First-principles data

## 3R-NbS2 (R3m), at 2 GPa
r2SCAN+D3(BJ) results
density of states within about 0.2 eV of the Fermi level: 0.907 states/eV per atom
mean Fermi velocity: 2.319 10⁵ m/s